niobium molybdenum carbide NbMo2C [Cmcm, No. 63] | DFT-HSE06 | volume of the conventional unit cell: 208.9 Å³ | number of formula units Z: 4